Computed values

ScHfN2 (scandium hafnium nitride) (space group R-3m) by PET-MAD-S 1.6 (machine-learned potential) → atomic volume 11 Å³/atom
ordered MgPbP0.5As1.5 (space group C2) by PET-OMAD-S (machine-learned potential) → atomic volume 28 Å³/atom